First-principles data

| compound | theory | volume per atom [A^3/atom] |
|---|---|---|
| kagome Fe₃Sn₂ | HSE06+D3 | 16.4 |